DFT results

Calculations on the O 1s core level of CuSiO3 (Pmma) (reference: IrO2, in space group 136) with r2SCAN meta-GGA yield a binding energy from the valence band top of 530.28 eV, a binding energy shift of 0.28 eV, an initial state part of the shift of -2.07 eV and a screening part of the shift of 2.35 eV.